Compound	Space group	Theory	Volume of the unit cell (hexagonal axes, Z = 3) [Å³]	Volume per atom [Å³]
SnMnBi₂O₆	R3, no. 146	r2SCAN+U	418.2	13.94